Calculated properties

compound  space group  functional  result
Y₄GeS₃  No. 166  r²SCAN  mean Bader charge (Y) 1.75 e; mean Bader charge (Ge) -2.04 e; mean Bader charge (S) -1.65 e
AcAgHg₂F₈  No. 119  r²SCAN  mean Bader charge (Ag) 0.81 e; mean Bader charge (Hg) 1.37 e; mean Bader charge (Ac) 2.49 e; mean Bader charge (F) -0.76 e
Hf₅ZrIn₆  No. 65  r²SCAN  mean Bader charge (Hf) 0.78 e; mean Bader charge (Zr) 0.88 e; mean Bader charge (In) -0.80 e
BaCu₂SiSe₃S  No. 1  r2SCAN+rVV10  mean Bader charge (Ba) 1.49 e; mean Bader charge (Cu) 0.38 e; mean Bader charge (Si) 2.31 e; mean Bader charge (Se) -1.09 e; mean Bader charge (S) -1.28 e
Ag4MgPd3O8  C2/m  r²SCAN  mean Bader charge (Ag) 0.52 e; mean Bader charge (Mg) 1.76 e; mean Bader charge (Pd) 1.35 e; mean Bader charge (O) -0.98 e
YZnAl3  I4mm  r²SCAN  mean Bader charge (Y) 1.59 e; mean Bader charge (Zn) -2.19 e; mean Bader charge (Al) 0.20 e
hafnium lead carbide  No. 194  r²SCAN  mean Bader charge (Hf) 1.63 e; mean Bader charge (Pb) -0.94 e; mean Bader charge (C) -2.33 e
Li₄Ce₃Ge₄  No. 71  r²SCAN  mean Bader charge (Li) 0.83 e; mean Bader charge (Ce) 1.39 e; mean Bader charge (Ge) -1.88 e
Y2Pd6P  Fm-3m  r²SCAN  mean Bader charge (Y) 1.83 e; mean Bader charge (Pd) -0.60 e; mean Bader charge (P) -0.04 e
Sr₂Rh₃Ga₅  No. 72  r²SCAN  mean Bader charge (Sr) 1.36 e; mean Bader charge (Rh) -0.96 e; mean Bader charge (Ga) 0.03 e
CoPd2S4  Imma  r²SCAN  mean Bader charge (Co) 0.79 e; mean Bader charge (Pd) 0.43 e; mean Bader charge (S) -0.41 e
Zr₁₂TiAl₃  No. 123  r²SCAN  mean Bader charge (Zr) 0.30 e; mean Bader charge (Ti) 0.17 e; mean Bader charge (Al) -1.27 e